{"compound": "rhombohedral Ru4Ba7O15Cl2", "space_group": "R-3m", "method": "r2SCAN", "number of electrons in occupied 5p states per Ba atom": 5.9, "DOS-weighted average of E − EF over occupied Ba 5p states [eV]": -12.64, "number of electrons in occupied 4d states per Ru atom": 5.7, "DOS-weighted average of E − EF over occupied Ru 4d states [eV]": -4.54, "number of electrons in occupied 2p states per O atom": 5.0, "DOS-weighted average of E − EF over occupied O 2p states [eV]": -3.92}
{"compound": "tetragonal TaBa2S4", "space_group": "I4/mmm", "method": "r2SCAN+rVV10", "number of electrons in occupied 5p states per Ba atom": 6.0, "DOS-weighted average of E − EF over occupied Ba 5p states [eV]": -13.65, "number of electrons in occupied 5d states per Ta atom": 3.8, "number of electrons in occupied 3p states per S atom": 5.0, "DOS-weighted average of E − EF over occupied S 3p states [eV]": -3.66}
{"compound": "monoclinic MnTl3K4O8", "space_group": "C2/m", "method": "r2SCAN", "number of electrons in occupied 3p states per K atom": 5.9, "occupied K 3p band centre relative to the VBM [eV]": -13.47, "number of electrons in occupied 6s states per Tl atom": 0.8, "occupied Tl 6s band centre relative to the VBM [eV]": -6.05, "number of electrons in occupied 6p states per Tl atom": 0.7, "occupied Tl 6p band centre relative to the VBM [eV]": -3.58}
{"compound": "Y3Bi2Se", "space_group": "Immm", "method": "r2SCAN+rVV10", "number of electrons in occupied 4d states per Y atom": 2.0, "number of electrons in occupied 6s states per Bi atom": 1.6, "DOS-weighted average of E − EF over occupied Bi 6s states [eV]": -11.50, "number of electrons in occupied 6p states per Bi atom": 3.9, "DOS-weighted average of E − EF over occupied Bi 6p states [eV]": -2.92, "number of electrons in occupied 4p states per Se atom": 4.7}
{"compound": "Na6ZnTe4", "space_group": "P63mc", "method": "r2SCAN+rVV10", "number of electrons in occupied 3d states per Zn atom": 10, "occupied Zn 3d band centre relative to the VBM [eV]": -6.53, "number of electrons in occupied 5s states per Te atom": 1.8, "occupied Te 5s band centre relative to the VBM [eV]": -10.02, "number of electrons in occupied 5p states per Te atom": 5.3, "occupied Te 5p band centre relative to the VBM [eV]": -1.37}
{"compound": "Li2SrSiSe4", "space_group": "I-42m", "method": "r2SCAN", "number of electrons in occupied 3p states per Si atom": 2.3, "number of electrons in occupied 4p states per Se atom": 5.0, "occupied Se 4p band centre relative to the VBM [eV]": -2.07}
{"compound": "tetragonal AlGaCu2Pd2Ti2", "space_group": "P-4m2", "method": "r2SCAN", "number of electrons in occupied 4s states per Ga atom": 1.2, "DOS-weighted average of E − EF over occupied Ga 4s states [eV]": -7.24, "number of electrons in occupied 4p states per Ga atom": 2.8, "DOS-weighted average of E − EF over occupied Ga 4p states [eV]": -3.32, "number of electrons in occupied 3p states per Al atom": 2.7, "DOS-weighted average of E − EF over occupied Al 3p states [eV]": -3.29}
{"compound": "triclinic C15H8ClNO2", "space_group": "P-1", "method": "r2SCAN+rVV10", "number of electrons in occupied 2p states per N atom": 3.0, "occupied N 2p band centre relative to the VBM [eV]": -6.74, "number of electrons in occupied 3p states per Cl atom": 5.1, "occupied Cl 3p band centre relative to the VBM [eV]": -3.89}
{"compound": "hexagonal BaGeSi3O9", "space_group": "P-6c2", "method": "r2SCAN", "number of electrons in occupied 3p states per Si atom": 0.9, "occupied Si 3p band centre relative to the VBM [eV]": -4.70, "number of electrons in occupied 2p states per O atom": 5.2, "occupied O 2p band centre relative to the VBM [eV]": -2.88}
{"compound": "NaSrVF6", "space_group": "P312", "method": "r2SCAN+U", "number of electrons in occupied 3d states per V atom": 2.9, "occupied V 3d band centre relative to the VBM [eV]": -2.35, "number of electrons in occupied 2p states per F atom": 5.7, "occupied F 2p band centre relative to the VBM [eV]": -4.56}
{"compound": "cubic V2CuSe2S2", "space_group": "F-43m", "method": "r2SCAN", "number of electrons in occupied 3p states per S atom": 4.6, "DOS-weighted average of E − EF over occupied S 3p states [eV]": -4.48}
{"compound": "VCrCo2", "space_group": "P4/mmm", "method": "r2SCAN", "number of electrons in occupied 3d states per V atom": 3.9, "DOS-weighted average of E − EF over occupied V 3d states [eV]": -2.38, "number of electrons in occupied 3d states per Cr atom": 5.2, "DOS-weighted average of E − EF over occupied Cr 3d states [eV]": -2.05, "number of electrons in occupied 3d states per Co atom": 7.7, "DOS-weighted average of E − EF over occupied Co 3d states [eV]": -2.62}
{"compound": "hexagonal Sn3Ir2Ti3", "space_group": "P-62m", "method": "r2SCAN", "number of electrons in occupied 3d states per Ti atom": 2.9, "DOS-weighted average of E − EF over occupied Ti 3d states [eV]": -2.21, "number of electrons in occupied 5d states per Ir atom": 8.0, "DOS-weighted average of E − EF over occupied Ir 5d states [eV]": -3.23, "number of electrons in occupied 5s states per Sn atom": 1.4, "DOS-weighted average of E − EF over occupied Sn 5s states [eV]": -8.15}
{"compound": "tetragonal Ir2MnTi3", "space_group": "P4/mmm", "method": "r2SCAN", "number of electrons in occupied 3d states per Ti atom": 2.9, "DOS-weighted average of E − EF over occupied Ti 3d states [eV]": -2.99, "number of electrons in occupied 3d states per Mn atom": 6.0, "DOS-weighted average of E − EF over occupied Mn 3d states [eV]": -1.93, "number of electrons in occupied 5d states per Ir atom": 8.0, "DOS-weighted average of E − EF over occupied Ir 5d states [eV]": -4.20}
{"compound": "AgAuGa2Te4", "space_group": "I-4", "method": "r2SCAN+rVV10", "number of electrons in occupied 4p states per Ga atom": 1.9, "number of electrons in occupied 5s states per Te atom": 1.7, "occupied Te 5s band centre relative to the VBM [eV]": -11.76, "number of electrons in occupied 5p states per Te atom": 4.4, "occupied Te 5p band centre relative to the VBM [eV]": -3.21}
{"compound": "tetragonal CeCs2Br2Cl4", "space_group": "I4/mmm", "method": "r2SCAN+rVV10", "number of electrons in occupied 5p states per Cs atom": 6.0, "occupied Cs 5p band centre relative to the VBM [eV]": -6.20, "number of electrons in occupied 5d states per Ce atom": 2.1, "number of electrons in occupied 4f states per Ce atom": 1.0, "occupied Ce 4f band centre relative to the VBM [eV]": -0.77, "number of electrons in occupied 4p states per Br atom": 5.4}
{"compound": "monoclinic C19H18N2O", "space_group": "Cc", "method": "r2SCAN+rVV10", "number of electrons in occupied 2p states per C atom": 2.8, "occupied C 2p band centre relative to the VBM [eV]": -5.34, "number of electrons in occupied 1s states per H atom": 0.7, "occupied H 1s band centre relative to the VBM [eV]": -6.33, "number of electrons in occupied 2p states per O atom": 4.7, "occupied O 2p band centre relative to the VBM [eV]": -3.58}
{"compound": "orthorhombic TiSc3Sb4", "space_group": "Cmmm", "method": "r2SCAN", "number of electrons in occupied 3d states per Sc atom": 1.8, "DOS-weighted average of E − EF over occupied Sc 3d states [eV]": -2.40, "number of electrons in occupied 3d states per Ti atom": 2.8, "DOS-weighted average of E − EF over occupied Ti 3d states [eV]": -1.99, "number of electrons in occupied 5s states per Sb atom": 1.6, "DOS-weighted average of E − EF over occupied Sb 5s states [eV]": -9.64}
{"compound": "orthorhombic NbNaRb2Se4", "space_group": "Fddd", "method": "r2SCAN+rVV10", "number of electrons in occupied 4p states per Rb atom": 6.0, "occupied Rb 4p band centre relative to the VBM [eV]": -10.35, "number of electrons in occupied 4d states per Nb atom": 4.0, "number of electrons in occupied 4p states per Se atom": 4.8, "occupied Se 4p band centre relative to the VBM [eV]": -1.36}
{"compound": "orthorhombic Ga2CoSc", "space_group": "Cmcm", "method": "r2SCAN", "number of electrons in occupied 4p states per Ga atom": 2.4, "DOS-weighted average of E − EF over occupied Ga 4p states [eV]": -3.20}
{"compound": "monoclinic AlNi4Si2", "space_group": "P21/m", "method": "r2SCAN", "number of electrons in occupied 3d states per Ni atom": 8.9, "DOS-weighted average of E − EF over occupied Ni 3d states [eV]": -2.49, "number of electrons in occupied 3p states per Al atom": 2.3, "DOS-weighted average of E − EF over occupied Al 3p states [eV]": -4.69, "number of electrons in occupied 3p states per Si atom": 3.0, "DOS-weighted average of E − EF over occupied Si 3p states [eV]": -4.83}
{"compound": "TaPd4Cu", "space_group": "C2/m", "method": "r2SCAN", "number of electrons in occupied 5d states per Ta atom": 3.7, "DOS-weighted average of E − EF over occupied Ta 5d states [eV]": -3.43, "number of electrons in occupied 4d states per Pd atom": 9.3, "DOS-weighted average of E − EF over occupied Pd 4d states [eV]": -3.32, "number of electrons in occupied 3d states per Cu atom": 9.7, "DOS-weighted average of E − EF over occupied Cu 3d states [eV]": -2.70}
{"compound": "Ca4Au5Ga3", "space_group": "Cm", "method": "r2SCAN", "number of electrons in occupied 5d states per Au atom": 9.7, "DOS-weighted average of E − EF over occupied Au 5d states [eV]": -4.76, "number of electrons in occupied 4s states per Ga atom": 1.5, "DOS-weighted average of E − EF over occupied Ga 4s states [eV]": -6.33, "number of electrons in occupied 4p states per Ga atom": 2.9, "DOS-weighted average of E − EF over occupied Ga 4p states [eV]": -2.49}
{"compound": "monoclinic AlAg2Ca8", "space_group": "C2/m", "method": "r2SCAN", "number of electrons in occupied 4d states per Ag atom": 9.9, "DOS-weighted average of E − EF over occupied Ag 4d states [eV]": -5.18, "number of electrons in occupied 3p states per Al atom": 3.7, "DOS-weighted average of E − EF over occupied Al 3p states [eV]": -1.12}